At the r²SCAN level, WTeS (space group F-43m, cubic) shows a conventional cell volume of 1089 Å³ and a number of formula units Z of 16. At the r²SCAN level, Mg3NbFeCo (space group F-43m) shows a unit cell volume of 1670 Å³ and a number of formula units Z of 16. At the SevenNet-0 (machine-learned potential) level, Ga3AlNAs3 (space group Pm) shows a cell volume V (8 atoms) of 161.6 Å³ and a volume per atom of 20.20 Å³. At the optB88-vdW level, half-Heusler PdTiGe shows a unit cell volume (Z = 4) of 213.8 Å³. According to SevenNet-l3i5 (machine-learned potential), NiCoSi4 (space group R-3m, rhombohedral) has a unit-cell volume (hexagonal axes) of 233.7 Å³ and a number of atoms in the cell of 18. According to GGA-PBEsol, Mo2W3Ta3 (space group Cmm2, orthorhombic) has a cell volume V (16 atoms) of 259.1 Å³. According to r²SCAN, lithium fluorosilicate (space group P321, trigonal) has a unit cell volume of 260.0 Å³ and a number of formula units Z of 3. At the PET-MAD-S 1.6 (machine-learned potential) level, GaInSc3N5 (space group Imm2, orthorhombic) shows a unit cell volume of 225.0 Å³ and a number of formula units Z of 2.